First-principles data

CoSi2(110) contact to Si(110) with sulfur substituted for silicon at the interface, 1.59·10¹⁴ at./cm² by r2SCAN (remark: the contact is strongly strained; an idealized interface; this method failed its lab check) → ΔE_seg (bulk Si → interface) -1.45 eV, E(solute at interface) − E(solute in bulk CoSi2) -0.74 eV, partition energy in CoSi2 relative to Si -0.72 eV
substitutional Te on the As site at the In0.25Ga0.75As/GaAs(001) interface, 1.56·10¹⁴ at./cm² by r2SCAN → E(solute at interface) − E(solute in bulk GaAs) -0.08 eV, E(solute at interface) − E(solute in bulk In0.25Ga0.75As) 0.06 eV, site-energy difference ΔE (In0.25Ga0.75As interior − GaAs interior) -0.14 eV